RbTlGeCl5Br (Imm2) / B3PW91 / conventional cell volume 539.5 Å³ / number of atoms in the cell 18
Li<sub>6</sub>NCl<sub>3</sub> (No. 160) / r2SCANh / unit-cell volume (hexagonal axes) 466.5 Å³ / number of formula units Z 3 / volume per atom 15.55 Å³
CdBeSSe (No. 25) / GGA-PBEsol / unit cell volume (Z = 1) 81.45 Å³
BaIr<sub>2</sub>Be<sub>2</sub> (No. 139) / GGA-PBEsol / volume of the unit cell 184.7 Å³ / number of formula units Z 2
Ca<sub>4</sub>TiO<sub>5</sub> (No. 82) / r2SCAN+U / unit-cell volume 1046 Å³ / number of formula units Z 8
Ba2CdS3 (P-3m1) / HSE06 hybrid DFT / unit-cell volume 168.0 Å³ / number of formula units Z 1
niobium iron antimonide half-Heusler / r2SCAN meta-GGA / unit cell volume (12 atoms) 207.8 Å³
HfZrCl<sub>4</sub>F<sub>4</sub> (No. 3) / PBE+D3(BJ) / volume of the conventional unit cell 224.8 Å³ / number of formula units Z 1